crystal	space group	functional	lowest q = 0 optical phonon frequency ν_opt (minus sign if imaginary) [cm⁻¹]
Ta2NiAl3	R-3m, no. 166	HSE	122.2